HSE03+SOC predicts that Au<sub>2</sub>Pd<sub>3</sub>PtZn<sub>2</sub> (space group I4mm) (remark: doubtful: it includes the strain energy of another functional's geometry) has a formation energy referenced to the P4/mmm phases of Pd<sub>2</sub>AuZn and Pt<sub>2</sub>AuZn of -1.395 meV/atom.